First-principles data

With r2SCAN, we obtain for Li2AgAl (space group F-43m) a unscreened plasma energy of free electrons of 7.79 eV, a lowest plasmon of 2.99 eV, a width of clear window above plasmon of 0.00 eV, a plasmonic quality −ε1/ε2 at 633 nm of 6.3, a sunlight absorbed by an opaque piece of 15 % and a daylight through a 10 nm film of 66 %.

Calculations on Hf2MnSi2 (space group P4/mbm) with r2SCAN yield a unscreened plasma energy of free electrons of 3.00 eV, a least unscreened plasma energy over polarisations of 2.65 eV, a lowest plasmon of 18.88 eV, a sunlight absorbed by an opaque piece of 48 %, a daylight through a 10 nm film of 27 % and a width of hyperbolic range of 0.00 eV.

Calculations on Mn2NiSi (space group F-43m) with r2SCAN yield a unscreened plasma energy of free electrons of 3.64 eV, a lowest plasmon of 17.75 eV, a sunlight absorbed by an opaque piece of 50 %, a daylight through a 10 nm film of 28 % and a mean interband ε2 from 800 to 2500 nm of 27.

Calculations on Zr4Pt (space group I4/m) with r2SCAN yield a unscreened plasma energy of free electrons of 3.96 eV, a least unscreened plasma energy over polarisations of 3.58 eV, a lowest plasmon of 16.46 eV, a plasmonic quality −ε1/ε2 at 633 nm of 0.35, a sunlight absorbed by an opaque piece of 36 % and a daylight through a 10 nm film of 23 %.

Calculations on Sc6CSe5 (space group C2/m) with r2SCAN yield a unscreened plasma energy of free electrons of 3.04 eV, a least unscreened plasma energy over polarisations of 2.96 eV, a lowest plasmon of 18.38 eV, a sunlight absorbed by an opaque piece of 64 %, a daylight through a 10 nm film of 70 % and a width of hyperbolic range of 0.00 eV.

With r2SCAN, we obtain for ScZrRh (space group Cmcm) a unscreened plasma energy of free electrons of 3.93 eV, a least unscreened plasma energy over polarisations of 2.61 eV, a lowest plasmon of 13.82 eV, a plasmonic quality −ε1/ε2 at 633 nm of 0.23, a sunlight absorbed by an opaque piece of 40 % and a daylight through a 10 nm film of 25 %.

With r2SCAN, we obtain for CrB-type HfAl (space group Cmcm) a unscreened plasma energy of free electrons of 4.81 eV, a least unscreened plasma energy over polarisations of 3.55 eV, a lowest plasmon of 17.22 eV, a sunlight absorbed by an opaque piece of 46 %, a daylight through a 10 nm film of 27 % and a width of hyperbolic range of 0.00 eV.

With r2SCAN, we obtain for Sc6CO2N2 (space group C2/m) a unscreened plasma energy of free electrons of 3.41 eV, a least unscreened plasma energy over polarisations of 2.85 eV, a lowest plasmon of 13.13 eV, a sunlight absorbed by an opaque piece of 60 %, a daylight through a 10 nm film of 57 % and a width of hyperbolic range of 0.00 eV.

Calculations on Ca4Al5 (space group P63/mmc) with r2SCAN yield a unscreened plasma energy of free electrons of 2.67 eV, a lowest plasmon of 11.97 eV, a plasmonic quality −ε1/ε2 at 633 nm of 0.14, a sunlight absorbed by an opaque piece of 42 %, a daylight through a 10 nm film of 25 % and a width of hyperbolic range of 0.00 eV.

Calculations on InSnTe2 (space group R-3m) with r2SCAN+rVV10 yield a unscreened plasma energy of free electrons of 4.75 eV, a least unscreened plasma energy over polarisations of 4.65 eV, a lowest plasmon of 14.40 eV, an interband onset of 0.43 eV, a sunlight absorbed by an opaque piece of 41 % and a daylight through a 10 nm film of 10 %.

With r2SCAN, we obtain for Y2Pd3Ge2 (space group C2/m) a unscreened plasma energy of free electrons of 3.52 eV, a least unscreened plasma energy over polarisations of 2.28 eV, a lowest plasmon of 14.86 eV, a plasmonic quality −ε1/ε2 at 633 nm of 0.06, a sunlight absorbed by an opaque piece of 46 % and a daylight through a 10 nm film of 30 %.

Calculations on Zr3NiPtAuZn3 (space group P-6) with r2SCAN yield a unscreened plasma energy of free electrons of 3.31 eV, a least unscreened plasma energy over polarisations of 2.26 eV, a lowest plasmon of 13.69 eV, a sunlight absorbed by an opaque piece of 42 %, a daylight through a 10 nm film of 17 % and a width of hyperbolic range of 0.00 eV.

Calculations on MgHfZr2 (space group R-3m) with r2SCAN yield a unscreened plasma energy of free electrons of 4.13 eV, a least unscreened plasma energy over polarisations of 2.43 eV, a lowest plasmon of 15.37 eV, a sunlight absorbed by an opaque piece of 39 %, a daylight through a 10 nm film of 19 % and a width of hyperbolic range of 0.00 eV.

Calculations on CaPtAu2 (space group P4/mmm) with r2SCAN yield a unscreened plasma energy of free electrons of 4.93 eV, a least unscreened plasma energy over polarisations of 4.28 eV, a lowest plasmon of 11.36 eV, a plasmonic quality −ε1/ε2 at 633 nm of 0.68, a sunlight absorbed by an opaque piece of 35 % and a daylight through a 10 nm film of 29 %.

With r2SCAN, we obtain for Ti6Ni7Al16 (space group Fm-3m) a unscreened plasma energy of free electrons of 2.47 eV, a lowest plasmon of 17.54 eV, a sunlight absorbed by an opaque piece of 44 %, a daylight through a 10 nm film of 20 % and a mean interband ε2 from 800 to 2500 nm of 34.

Calculations on Sr3Si4 (space group Immm) with r2SCAN yield a unscreened plasma energy of free electrons of 3.13 eV, a least unscreened plasma energy over polarisations of 2.13 eV, a lowest plasmon of 12.73 eV, a sunlight absorbed by an opaque piece of 58 %, a daylight through a 10 nm film of 56 % and a width of hyperbolic range of 0.00 eV.

Calculations on SrCaNiZn (space group R3m) with r2SCAN+rVV10 yield a unscreened plasma energy of free electrons of 4.04 eV, a least unscreened plasma energy over polarisations of 3.87 eV, a plasmonic quality −ε1/ε2 at 633 nm of 0.73 and a sunlight absorbed by an opaque piece of 35 %.

Calculations on BaRh2Si2 (space group I4/mmm) with r2SCAN yield a unscreened plasma energy of free electrons of 3.33 eV, a least unscreened plasma energy over polarisations of 2.93 eV, a lowest plasmon of 12.51 eV, a plasmonic quality −ε1/ε2 at 633 nm of 0.12, a sunlight absorbed by an opaque piece of 50 % and a daylight through a 10 nm film of 37 %.

Calculations on Ti2V3B6 (space group Cmmm) with r2SCAN yield a unscreened plasma energy of free electrons of 3.14 eV, a least unscreened plasma energy over polarisations of 2.38 eV, a lowest plasmon of 22.87 eV, a sunlight absorbed by an opaque piece of 45 %, a daylight through a 10 nm film of 24 % and a width of hyperbolic range of 0.00 eV.

With r2SCAN, we obtain for Sc6P2N (space group P21/c) a unscreened plasma energy of free electrons of 1.56 eV, a least unscreened plasma energy over polarisations of 1.26 eV, a lowest plasmon of 15.96 eV, a sunlight absorbed by an opaque piece of 55 %, a daylight through a 10 nm film of 45 % and a width of hyperbolic range of 0.00 eV.

With r2SCAN, we obtain for YPtIn5 (space group P4/mmm) a unscreened plasma energy of free electrons of 5.57 eV, a least unscreened plasma energy over polarisations of 4.22 eV, a lowest plasmon of 12.10 eV, a plasmonic quality −ε1/ε2 at 633 nm of 0.11, a sunlight absorbed by an opaque piece of 35 % and a daylight through a 10 nm film of 17 %.

Calculations on SrRuIrSn2 (space group P4/nmm) with r2SCAN yield a unscreened plasma energy of free electrons of 3.79 eV, a least unscreened plasma energy over polarisations of 2.42 eV, a lowest plasmon of 12.66 eV, a plasmonic quality −ε1/ε2 at 633 nm of 0.37, a sunlight absorbed by an opaque piece of 41 % and a daylight through a 10 nm film of 30 %.

With r2SCAN, we obtain for BaPd2SnP (space group P4/nmm) a unscreened plasma energy of free electrons of 4.60 eV, a least unscreened plasma energy over polarisations of 3.74 eV, a lowest plasmon of 2.63 eV, a width of clear window above plasmon of 0.00 eV, a plasmonic quality −ε1/ε2 at 633 nm of 0.69 and a sunlight absorbed by an opaque piece of 41 %.

With r2SCAN, we obtain for CaZr2Pt2 (space group I4/mmm) a unscreened plasma energy of free electrons of 3.32 eV, a least unscreened plasma energy over polarisations of 2.99 eV, a lowest plasmon of 10.94 eV, a sunlight absorbed by an opaque piece of 50 %, a daylight through a 10 nm film of 33 % and a width of hyperbolic range of 0.00 eV.